First-principles data

| crystal | space group | case | method | remark | result |
|---|---|---|---|---|---|
| GeTe(110) (Fm-3m)/ZnGeAs₂(101) (I-42d) | - | - | r²SCAN+rVV10 | - | W_sep 0.50 J/m²; smallest cross-interface atomic separation 2.58 Å |
| rhombohedral Ni3Se2 | R32 | - | DFT-r2SCAN | - | mean atoms-in-molecules (AIM) charge on Ni 0.28 e; mean atoms-in-molecules (AIM) charge on Se -0.42 e |
| spodumene (LiAlSi₂O₆) | - | Al antisite on the Li site (Al_Li), in the growth that favours it most | r²SCAN with HSE06 band edges | - | formation energy at the VBM for charge state +2 -6.14 eV; formation energy at the VBM for charge state +1 -0.78 eV; formation energy at the VBM for charge state 0 4.85 eV; formation energy at the VBM for charge state -1 11.87 eV; formation energy at the VBM for charge state -2 17.64 eV; formation energy at the VBM for charge state -3 25.25 eV |
| Fr₂TeCl₆ | Fm-3m, no. 225 | +1.6% biaxial strain in the (110) plane | PET-MAD-S 1.6 (machine-learned potential) | - | cell volume per atom 32.2 Å^3/atom |
| IrNiSi(110) slab | F-43m, no. 216 | 3.8 Å film | DFT-r2SCAN | - | density of states within about 0.2 eV of the Fermi energy 1.151 states/eV per atom |
| TlHg₃Cl₇ | C2/m, no. 12 | - | r²SCAN + spin-orbit coupling | - | valence-band spin-splitting energy 0.00 meV; valence-band spin-splitting strength αv 0.00 eV Å; spin splitting ΔCB 0.00 meV; linear spin-splitting coefficient of the conduction band 0.00 eV Å |
| Ti₂SiC | P4/mmm, no. 123 | - | DFT-HSE06 | - | calculated bandgap energy 0.00 eV |
| SrLaGa3O7 | Cmm2 | O vacancy, site 4d at 0.15 0 0.81 | r²SCAN with HSE06 band edges | further charges may be stable | zero-phonon line (ZPL) for hole capture at q = 0 2.67 eV; lattice relaxation energy for hole capture by the 0 charge state 1.15 eV; mean energy of the phonons coupled to hole capture by a centre of charge 0 46 meV; lower limit on the Huang–Rhys factor for hole capture by a center of charge 0 24.7; classical NMP hole-capture barrier (initial charge state 0) 0.50 eV; luminescence band maximum for radiative capture of a hole by the defect with charge 0 1.52 eV |
| Ni₄CoSn | C2/m, no. 12 | - | SevenNet-0 (machine-learned potential) | - | ΔHf -0.08 eV/atom |
| Ga3O3N | P-6 | - | DFT-r2SCAN | - | ΔHf -1.61 eV/atom |
| CaSO₄ | P6₄22, no. 181 | - | DFT-r2SCAN | - | wavenumber of the most intense infrared band 1101 cm⁻¹; absolute infrared intensity of the most intense band 1391 km/mol; summed IR intensity ΣI_IR 3536 km/mol; ωLO,max 1231 cm⁻¹ |
| Rh4Sn3Pb5 | P-43m | -1.2% uniaxial strain along [110] | DFT-PBEsol | - | lowest optical-branch frequency at the BZ center (negative for an imaginary mode) 48.21 cm⁻¹ |
| amorphous Al46La36Hf18 oxide | - | - | r²SCAN+rVV10 | a learned potential made the glass | average Born effective charge of Al 2.72 e; average Born effective charge of Hf 4.68 e; average Born effective charge of La 4.05 e; average Born effective charge of O -2.23 e |
| LuVO₄(110) (I4₁/amd)/TeO₂(101) (P4₁2₁2) heterojunction | - | - | r²SCAN+rVV10 with HSE06 band edges | - | VBM of LuVO₄ relative to TeO₂ -1.41 eV; CBM of LuVO₄ relative to TeO₂ -1.12 eV |
| Sb₅Se₅S₂ | C2/m, no. 12 | - | r²SCAN+rVV10 | - | mean atoms-in-molecules (AIM) charge on Sb 1.03 e; mean atoms-in-molecules (AIM) charge on Se -0.69 e; mean atoms-in-molecules (AIM) charge on S -0.84 e |
| Ge3HfO8 | C2/m | - | TPSS | - | calculated direct band gap 2.219 eV |
| FrWCl₇ | P6₃/mmc, no. 194 | - | DFT-r2SCAN | - | density ρ 3.10 g/cc; formation energy with respect to competing phases 87 meV per atom |
| AgAu8Ge2 | C2/m | - | DFT-r2SCAN | - | cell volume per atom 18.3 Å^3/atom |
| Sr₄Cu₃In | Pmm2, no. 25 | - | DFT-r2SCAN | - | DOS at the Fermi level 0.71 per eV per atom |
| RbTmO₂ | R-3m, no. 166 | - | DFT-r2SCAN | - | conduction-band effective mass parallel to the ab plane 0.53 m₀; electron effective mass along c 0.66 m₀ |
| Al₂GeO₄(OH)₂ | C2/c, no. 15 | - | DFT-r2SCAN | - | electron Fröhlich coupling constant 1.71; electron polaron binding energy 163 meV; electron-polaron mass m_pol 0.62 m₀; average LO phonon energy 93 meV |
| SrMo₂O₂(P₂O₇)₂ | P2₁/c, no. 14 | at 600 K | r²SCAN+U | - | upper cut-off frequency enclosing 50% of the integrated spectral thermal conductivity κ(ω) 55 cm⁻¹; upper cut-off frequency enclosing 90% of the integrated spectral thermal conductivity κ(ω) 302 cm⁻¹ |
| Sc₄As₃Se(110) slab | Cmmm, no. 65 | terminated by half a plane of AsSe, with 2 Sc beneath | DFT-r2SCAN | - | half the trace of the surface stress tensor (tensile positive) -0.4 N/m |
| ZnNiFe₄O₈ | F-43m, no. 216 | - | r²SCAN+U | - | cell volume per atom 10.8 Å^3/atom |
| rock-salt TaC | Fm-3m, no. 225 | -0.8% biaxial strain in the (001) plane | MACE-MPA-0 (machine-learned potential) | - | lowest optical-branch frequency at the BZ center (negative for an imaginary mode) 444.8 cm⁻¹ |
| AgCuAl₂O₄ | P-6m2, no. 187 | Cu antisite on the Al site (Cu_Al) | DFT-HSE06 | further charges may be stable | transition level ε(0/1−) measured from the VBM 0.48 eV; transition level ε(0/1−) measured down from the CBM 1.86 eV |
| La₅In | P-62m, no. 189 | - | DFT-r2SCAN | - | interband contribution to ε2 at 0.5 eV 116; interband contribution to ε2 at 0.75 eV 74; interband contribution to ε2 at 1 eV 57; interband contribution to ε2 at 1.25 eV 48; interband contribution to ε2 at 1.5 eV 36; interband contribution to ε2 at 2 eV 25 |
| Ti₂RhPdAl₂ | P-6m2, no. 187 | - | DFT-r2SCAN | - | bulk modulus of elasticity 144 GPa |
| RbCuC₂ | P4₂/mmc, no. 131 | conduction-band electrons | r²SCAN + spin-orbit coupling | - | peak τ-scaled power factor σS²/τ at 300 K under the constraint abs(S) ≥ 100 μV K⁻¹ 12 ×10¹⁰ W/(m K² s) |
| Sr₃Pt₄Al₄ | I-42m, no. 121 | neutral Al antisite on the Pt site (Al_Pt), 33-atom cell, from the pure elements | DFT-HSE06 | doubtful: it includes the strain energy of another functional's geometry | E_form 2.29 eV |
| Cs₂WO₄ | Pnma, no. 62 | - | DFT-r2SCAN | - | electric field gradient Vzz at W 3.21 ×10²¹ V/m²; asymmetry parameter of the electric field gradient at W 0.57 |
| CsNa₂As | Fm-3m, no. 225 | - | DFT (LDA) | - | cell volume per atom 26.8 Å^3/atom |